DFT results

Within PET-OMAD-S (machine-learned potential), cubic HfB is found to have a unit-cell volume of 110.2 Å³ and a number of atoms in the cell of 8.
LiMnNbTe4 [I-4] was studied in r2SCAN meta-GGA, where its unit cell volume (14 atoms) equals 490.0 Å³ and its volume per atom equals 35.00 Å³.
Ca2CuO2Cl2 [I4/mmm] was studied in r2SCAN meta-GGA, where its cell volume V equals 225.5 Å³ and its number of atoms in the cell equals 14.
Within BEEF-vdW, MgZn3S3Se [Cm] is found to have a cell volume of 352.2 Å³ and a number of formula units Z of 2.